Calculated properties

r²SCAN+U predicts that Cu₂O₅Y₂ (No. 62) has a stabilization energy of the lowest collinear or noncollinear state relative to the ferromagnet of 42 meV per magnetic atom.